crystal	space group	theory	remark	total magnetic moment [μB/formula unit]
Ni-Pt compound NiPt	R-3m, no. 166	LDA	-	0.92
FeInO3	R3m	r2SCAN+U+rVV10	-	0.00
V-W-Cr compound V2WCr	Fm-3m, no. 225	r²SCAN	-	0.00
Sr2Zn2O2SeS	P3m1, no. 156	r²SCAN	-	0.00
scandium nickel silicide (ScNiSi)	P-6m2, no. 187	r²SCAN	-	0.00
strontium iron titanium oxide (Sr6FeTi3O14)	P4mm, no. 99	r2SCAN+U	-	4.00
tungsten manganese cobalt boride (W2MnCoB2)	Pmn21, no. 31	r²SCAN	-	0.00
UIrSi	Pnma	GGA-PBE	-	0.00
sodium copper manganese selenide (NaCuMnSe2)	P3m1, no. 156	BEEF-vdW	other calculations of this phase find no net moment	5.0
rubidium iron zinc arsenide (RbFeZnAs2)	I-4m2, no. 119	r²SCAN	-	0.00
ReSbO6	Ima2, no. 46	r²SCAN	-	0.00
Mn-Fe-Al compound Mn2Fe3Al4	P-3m1, no. 164	PBEsol+SOC	-	6.38